First-principles data

As measured, K3AlF6 (I41/a) has a formation enthalpy of -3358.1 kJ/mol. When cubic potassium hexafluoroaluminate (started as Fm-3m) is calculated with PBEsol+D3(BJ), the ΔEf is -3.3 eV atom⁻¹.